Simulation summary

crystal  symmetry  case  functional  remark  result
1L molybdenum disulfide channel with an a-Zr0.7La0.3O1.13N0.48 dielectric  -  -  dielectric-dependent PBE0  a learned potential made the glass; this method failed its lab check  computed E_g,ins 3.880 eV
Be2ZnS3  P6_1  -  r²SCAN  -  m*_DOS,e 2.73 m_e; density of states effective mass of holes m_dh 2.21 m_e; smallest vertical gap to the next band up among states near the conduction band edge 0.00 eV; electron effective mass in the lightest direction 0.55 m_e; heaviest principal electron mass 1.06 m_e; splitting between the spin-up and spin-down conduction band minima 0.00 eV
HfP4S12  I4_1/a  at 300 kelvin  r²SCAN  -  lattice thermal conductivity κ_L 0.63 W/(m K); monoisotopic lattice thermal conductivity 0.63 W/(m K); lattice thermal conductivity at a crystallite size of 100 nm 0.57 W/(m K); phonon thermal diffusivity 0.43 mm²/s; volumetric heat capacity at constant volume 1.47 MJ/(m³ K); heat-capacity-weighted mean anharmonic linewidth relative to frequency (%) 3.4
Al6Cu3Ru  P3m1  -  r²SCAN  -  V/N 14.8 A^3/atom